First-principles data

Formula; Symmetry; Method; Result
RbMnO4; Pnma, orthorhombic; r2SCAN; "unit cell volume 410.2 Å³; number of atoms in the cell 24; volume per atom 17.09 Å³"
Rb2K2LiAgAs2; P-1, triclinic; PBEsol; cell volume V (Z = 1) 245.8 Å³